First-principles data

Crystal & Space group & Method & Result \\
\hline
Cs6Ta3Ni3Cu2Zn2As10 & P-4m2 & r2SCAN & cell volume V (26 atoms) 708.5 Å³ \\
TiLaSi$_2$ & Pmc2$_1$ & PBE & unit cell volume 170.0 Å³; number of atoms in the cell 8 \\
SnSi$_5$ & P2/c & PET-OMat-S (machine-learned potential) & cell volume V 270.7 Å³; number of atoms in the cell 12 \\
TaZr2W4Al & P4/mmm & MACE-MPA-0 (machine-learned potential) & volume of the conventional unit cell (8 atoms) 140.8 Å³ \\
ReGaSi & I4mm & r2SCAN & unit-cell volume (6 atoms) 81.72 Å³ \\
Ga$_2$Pd$_6$Sc & C2/m & r2SCAN & cell volume (18 atoms) 275.6 Å³ \\
Hf2Ni3CuGa2 & P3m1 & PET-OMat-S (machine-learned potential) & volume of the conventional unit cell (Z = 1) 117.1 Å³; volume per atom 14.63 Å³ \\
AlK$_3$O$_3$ & C2/m & HSEsol & cell volume V 470.1 Å³; number of formula units Z 4 \\
HgNa$_2$GeSe$_4$ & I$\bar{4}$2m & AM05 & unit cell volume 397.3 Å³; number of formula units Z 2 \\
Ge & - & PBE & volume of the unit cell (8 atoms) 191.2 Å³ \\
PbRbCl$_3$ & R$\bar{3}$ & r2SCAN+rVV10 & unit-cell volume (hexagonal axes) 1060 Å³; number of atoms in the cell 30 \\
Sb$_2$SnTeSe$_4$ & P1 & r2SCAN+D3(BJ) & cell volume (8 atoms) 270.9 Å³ \\
PdCdIn8 & C222 & SevenNet-l3i5 (machine-learned potential) & conventional cell volume 520.4 Å³; number of atoms in the cell 20 \\
SnAg$_2$MgS$_4$ & I$\bar{4}$ & vdW-DF3-opt2 & cell volume 379.6 Å³; number of atoms in the cell 16; volume per atom 23.73 Å³ \\
1T-PdSe$_2$ & - & SCAN & volume of the conventional unit cell (Z = 1) 60.94 Å³ \\
HfCu$_2$Sr$_2$Se$_5$ & C2/m & PBEsol & cell volume 447.9 Å³; number of atoms in the cell 20; volume per atom 22.40 Å³ \\
Mo$_5$W$_2$ & C2/m & PET-OMAD-S (machine-learned potential) & unit cell volume (14 atoms) 216.2 Å³; volume per atom 15.45 Å³ \\
Rh$_3$Zr$_5$Hf & Fmmm & r2SCAN & conventional cell volume (Z = 8) 1427 Å³; volume per atom 19.82 Å³ \\
Pt$_2$MgLi & Fm$\bar{3}$m & r2SCAN & unit cell volume 225.4 Å³; number of formula units Z 4 \\
MoZrC$_2$ & P4/mmm & PET-OMAD-S (machine-learned potential) & cell volume V (Z = 1) 45.25 Å³ \\
ZrNbTa2Ge2 & P4mm & PET-OMAD-S (machine-learned potential) & cell volume 105.3 Å³; number of atoms in the cell 6 \\
PdFe$_5$ & P4/mmm & r2SCAN & unit-cell volume (Z = 1) 74.82 Å³ \\
Al$_2$LiC$_2$ & P$\bar{3}$m1 & PBEsol & unit cell volume 54.20 Å³; number of formula units Z 1; volume per atom 10.84 Å³ \\
AgKCl$_3$ & C2/c & r2SCAN & conventional cell volume 555.8 Å³; number of atoms in the cell 20 \\
NiFeB$_2$ & Amm2 & r2SCAN & volume of the conventional unit cell 63.68 Å³; number of atoms in the cell 8; volume per atom 7.960 Å³ \\
Cu$_9$Cs$_{10}$Br$_6$Cl$_{14}$ & Immm & r2SCAN & volume of the conventional unit cell 2490 Å³; number of formula units Z 2 \\
Ga$_4$CuPtSr$_2$ & Amm2 & r2SCAN & volume of the unit cell 340.3 Å³; number of atoms in the cell 16; volume per atom 21.27 Å³ \\
Pt & R$\bar{3}$m & r2SCAN & unit cell volume (hexagonal axes) 138.2 Å³; number of atoms in the cell 9; volume per atom 15.35 Å³ \\
Zn$_2$Hg$_4$Se$_2$STe$_3$ & Pm & Stillinger-Weber (force field) & unit cell volume 339.3 Å³; number of formula units Z 1 \\
Zn₈Al₈BiAs₇S₈ & No. 8 & r2SCANh & volume of the conventional unit cell (Z = 4) 2772 Å³ \\
Hf2NbB6 & P6/mmm & PET-MAD-S 1.6 (machine-learned potential) & cell volume V (9 atoms) 86.96 Å³; volume per atom 9.662 Å³ \\
Co$_3$Ho$_3$Ge$_4$ & I$\bar{4}$3d & PBE & unit cell volume (Z = 4) 733.2 Å³ \\